Simulation summary

When Pr3Zn11 in Immm is calculated with DFT-r2SCAN, the interband imaginary permittivity ε″ at 3 eV is 14 and the interband imaginary permittivity ε″ at 5 eV is 7.0. We ran DFT-r2SCAN on CaGa5 in I4/mmm and found that its interband imaginary permittivity ε″ at 3 eV is 26 and its interband imaginary permittivity ε″ at 5 eV is 5.8. When CaNiGe2Si in I4mm is calculated with DFT-r2SCAN, the interband imaginary permittivity ε″ at 3 eV is 19 and the interband imaginary permittivity ε″ at 5 eV is 9.6. We ran DFT-r2SCAN on MgPt4Sc3 in P4/mmm and found that its interband imaginary permittivity ε″ at 0.5 eV is 46, its interband imaginary permittivity ε″ at 0.75 eV is 26, its interband imaginary permittivity ε″ at 1 eV is 14, its interband imaginary permittivity ε″ at 1.25 eV is 7.2, its interband imaginary permittivity ε″ at 1.5 eV is 6.1 and its interband imaginary permittivity ε″ at 2 eV is 5.0. We ran DFT-r2SCAN on Cu2HfSi in Cmcm and found that its interband imaginary permittivity ε″ at 3 eV is 15 and its interband imaginary permittivity ε″ at 5 eV is 10. We ran DFT-r2SCAN on AlGa2MgSr in I-4m2 and found that its interband imaginary permittivity ε″ at 0.5 eV is 12, its interband imaginary permittivity ε″ at 0.75 eV is 18, its interband imaginary permittivity ε″ at 1 eV is 19, its interband imaginary permittivity ε″ at 1.25 eV is 23, its interband imaginary permittivity ε″ at 1.5 eV is 24 and its interband imaginary permittivity ε″ at 2 eV is 26. We ran DFT-r2SCAN on La2RuAu3Al4 in P-4m2 and found that its interband imaginary permittivity ε″ at 0.5 eV is 65, its interband imaginary permittivity ε″ at 0.75 eV is 55, its interband imaginary permittivity ε″ at 1 eV is 39, its interband imaginary permittivity ε″ at 1.25 eV is 26, its interband imaginary permittivity ε″ at 1.5 eV is 20 and its interband imaginary permittivity ε″ at 2 eV is 19. When Hf2Al in P63/mmc is calculated with DFT-r2SCAN, the interband imaginary permittivity ε″ at 3 eV is 16 and the interband imaginary permittivity ε″ at 5 eV is 9.1. We ran DFT-r2SCAN on CaYCu2 in P4/mmm and found that its interband imaginary permittivity ε″ at 3 eV is 7.5 and its interband imaginary permittivity ε″ at 5 eV is 5.1. When DyInPd in P-62m is calculated with DFT-r2SCAN, the interband imaginary permittivity ε″ at 0.5 eV is 33, the interband imaginary permittivity ε″ at 0.75 eV is 27, the interband imaginary permittivity ε″ at 1 eV is 27, the interband imaginary permittivity ε″ at 1.25 eV is 30, the interband imaginary permittivity ε″ at 1.5 eV is 18 and the interband imaginary permittivity ε″ at 2 eV is 15. We ran DFT-r2SCAN on VCuGaAl in Pmmm and found that its interband imaginary permittivity ε″ at 0.5 eV is 17, its interband imaginary permittivity ε″ at 0.75 eV is 13, its interband imaginary permittivity ε″ at 1 eV is 14, its interband imaginary permittivity ε″ at 1.25 eV is 18, its interband imaginary permittivity ε″ at 1.5 eV is 16 and its interband imaginary permittivity ε″ at 2 eV is 17. When Au4SbSr in F-43m is calculated with DFT-r2SCAN, the interband imaginary permittivity ε″ at 3 eV is 15 and the interband imaginary permittivity ε″ at 5 eV is 6.8. We ran DFT-r2SCAN on CaGaNi in Pnma and found that its interband imaginary permittivity ε″ at 0.5 eV is 52, its interband imaginary permittivity ε″ at 0.75 eV is 44, its interband imaginary permittivity ε″ at 1 eV is 37, its interband imaginary permittivity ε″ at 1.25 eV is 29, its interband imaginary permittivity ε″ at 1.5 eV is 24 and its interband imaginary permittivity ε″ at 2 eV is 11. We ran r2SCAN+rVV10 on wurtzite mercury(II) telluride and found that its interband imaginary permittivity ε″ at 0.5 eV is 3.7, its interband imaginary permittivity ε″ at 0.75 eV is 3.6, its interband imaginary permittivity ε″ at 1 eV is 3.5, its interband imaginary permittivity ε″ at 1.25 eV is 3.6, its interband imaginary permittivity ε″ at 1.5 eV is 3.9 and its interband imaginary permittivity ε″ at 2 eV is 6.9. We ran DFT-r2SCAN on Al3Pt12Ta in P4/mmm and found that its interband imaginary permittivity ε″ at 3 eV is 20 and its interband imaginary permittivity ε″ at 5 eV is 7.1. We ran DFT-r2SCAN on PdPt9Sb2 in P4/mmm and found that its interband imaginary permittivity ε″ at 3 eV is 18 and its interband imaginary permittivity ε″ at 5 eV is 6.7.